Task: estimate the r2SCAN+rVV10 result for Ag2CsI3 [Cmcm, orthorhombic].
Answer: volume of the conventional unit cell (24 atoms) 864.2 Å³ and volume per atom 36.01 Å³

Task: estimate the PET-OMat-S (machine-learned potential) result for AlS2ScSe [P2/m, monoclinic].
Answer: volume of the conventional unit cell 112.2 Å³ and number of formula units Z 1

Q: What does LDA give for cadmium diphosphide [I4122, tetragonal]?
A: The volume of the conventional unit cell (12 atoms) is 253.5 Å³ and the volume per atom is 21.12 Å³.

Q: What does r²SCAN give for GeSnTe2 [Fdd2, orthorhombic]?
A: The volume of the conventional unit cell is 982.2 Å³, the number of formula units Z is 8 and the volume per atom is 30.69 Å³.

Q: What does PBEsol give for Ta5W [P4/mmm]?
A: The volume of the conventional unit cell (6 atoms) is 103.7 Å³ and the volume per atom is 17.28 Å³.

Task: estimate the SevenNet-0 (machine-learned potential) result for Fe5Ga2Si [I4/mmm].
Answer: volume of the conventional unit cell (16 atoms) 187.4 Å³ and volume per atom 11.71 Å³

Task: estimate the r²SCAN result for Gd3Y2Pt2Ge [I-42m].
Answer: volume of the conventional unit cell 796.2 Å³ and number of formula units Z 4

Task: estimate the r2SCAN+rVV10 result for AsCsTe2 [C2/c, monoclinic].
Answer: volume of the conventional unit cell (Z = 4) 689.0 Å³

Q: What does rVV10 give for rhombohedral Bi2Te3 [R-3m]?
A: The volume of the conventional unit cell (hexagonal axes, Z = 3) is 542.0 Å³.

Q: What does r2SCAN+rVV10 give for Se2Ta2Te4Ti [P3m1, trigonal]?
A: The volume of the conventional unit cell (9 atoms) is 239.1 Å³.

Q: What does SevenNet-l3i5 (machine-learned potential) give for CoGaNi2 [F-43m, cubic]?
A: The volume of the conventional unit cell is 182.4 Å³ and the number of atoms in the cell is 16.

Q: What does rVV10 give for ISbTe [P3m1, trigonal]?
A: The volume of the conventional unit cell (3 atoms) is 111.8 Å³ and the volume per atom is 37.26 Å³.

Q: What does PBEsol give for B2FeNi [P21/m, monoclinic]?
A: The volume of the conventional unit cell (Z = 2) is 61.53 Å³.

Q: What does SevenNet-l3i5 (machine-learned potential) give for CaNb2O6Pb [Amm2, orthorhombic]?
A: The volume of the conventional unit cell (Z = 2) is 272.3 Å³ and the volume per atom is 13.61 Å³.

Q: What does PET-OMAD-S (machine-learned potential) give for RhSnSr [P4/nmm, tetragonal]?
A: The volume of the conventional unit cell is 150.4 Å³ and the number of atoms in the cell is 6.

Task: estimate the PBEsol result for Al3CuSb2Te2 [P-4m2, tetragonal].
Answer: volume of the conventional unit cell (Z = 1) 224.1 Å³ and volume per atom 28.01 Å³

Task: estimate the r²SCAN result for LiGaSe2 [I-42d].
Answer: volume of the conventional unit cell (16 atoms) 373.5 Å³ and volume per atom 23.34 Å³

Q: What does MACE-MPA-0 (machine-learned potential) give for AgO4Ru [I41/a, tetragonal]?
A: The volume of the conventional unit cell (24 atoms) is 331.0 Å³.

Task: estimate the MACE-MPA-0 (machine-learned potential) result for FeMnPt2 [P4/mmm, tetragonal] (remark: not the ground state).
Answer: volume of the conventional unit cell 57.41 Å³, number of atoms in the cell 4 and volume per atom 14.35 Å³

Task: estimate the MACE-MPA-0 (machine-learned potential) result for Mn3IrAl3Sn [P-6m2].
Answer: volume of the conventional unit cell 116.0 Å³ and number of atoms in the cell 8

Q: What does r2SCAN+rVV10 give for Ba2CuIr [R3m, rhombohedral]?
A: The volume of the conventional unit cell (hexagonal axes, Z = 3) is 412.2 Å³ and the volume per atom is 34.35 Å³.

Q: What does PBE+D3(BJ) give for Ga4SSe3 [P-6m2, hexagonal]?
A: The volume of the conventional unit cell is 378.0 Å³ and the number of formula units Z is 2.

Q: What does r2SCAN+D3(BJ)-ATM give for BiCdClO2 [P21/m, monoclinic]?
A: The volume of the conventional unit cell is 186.9 Å³ and the number of atoms in the cell is 10.

Q: What does r2SCAN+rVV10 give for CuTh2Te6 [Pm]?
A: The volume of the conventional unit cell is 280.3 Å³, the number of formula units Z is 1 and the volume per atom is 31.15 Å³.

Q: What does r²SCAN give for AlB3Ga2 [P-3, trigonal]?
A: The volume of the conventional unit cell (72 atoms) is 926.6 Å³.

Task: estimate the SevenNet-l3i5 (machine-learned potential) result for AgKO2 [P2/m, monoclinic].
Answer: volume of the conventional unit cell 68.39 Å³ and number of atoms in the cell 4

Task: estimate the PBEsol result for HfV2C3 [P-3m1].
Answer: volume of the conventional unit cell 59.15 Å³, number of atoms in the cell 6 and volume per atom 9.858 Å³

Q: What does PBE0 give for Th3N4 [R-3m]?
A: The volume of the conventional unit cell (hexagonal axes) is 353.2 Å³ and the number of atoms in the cell is 21.

Task: estimate the r2SCAN+U result for CrF6Fe [P21/c, monoclinic].
Answer: volume of the conventional unit cell (Z = 2) 199.5 Å³

Task: estimate the r2SCAN+rVV10 result for ordered In0.25Ga0.75N [Pmn21, orthorhombic].
Answer: volume of the conventional unit cell 195.7 Å³ and number of atoms in the cell 16

Task: estimate the PW91 result for AgGaOS [Pmm2, orthorhombic].
Answer: volume of the conventional unit cell 71.95 Å³ and number of formula units Z 1

Task: estimate the PBEsol result for CoRh [P3m1, trigonal].
Answer: volume of the conventional unit cell 48.57 Å³ and number of atoms in the cell 4